Sr(H2PO2)2(1 0 0) surface (No. 15), outermost layer 2 H, subsurface P, from the bulk band edges by HSE06 -> surface EA -0.12 eV